Simulation summary

Q: What does r²SCAN give for ZnHgTe2 (P-4m2, No. 115) (-3% biaxial strain in the (001) plane)?
A: The lattice strain Δd/d0 of the (001) planes is 3.556 %.

Q: What does r²SCAN give for Ta2CrIr (P4/mmm) (-1.2% biaxial strain in the (001) plane)?
A: The lattice strain Δd/d0 of the (001) planes is 1.508 %.

Task: estimate the HSE result for TiGeO4 (I-4m2, No. 119) (-2% biaxial strain in the (001) plane).
Answer: lattice strain Δd/d0 of the (001) planes 2.441 %

Q: What does r²SCAN give for GaY4Mg3 (P4/mmm, No. 123) (+1.5% biaxial strain in the (001) plane)?
A: The lattice strain Δd/d0 of the (001) planes is -1.676 %.

Task: estimate the r²SCAN result for SnAg2BeSe4 (I-42m, No. 121) (+2% biaxial strain in the (001) plane).
Answer: lattice strain Δd/d0 of the (001) planes -2.276 %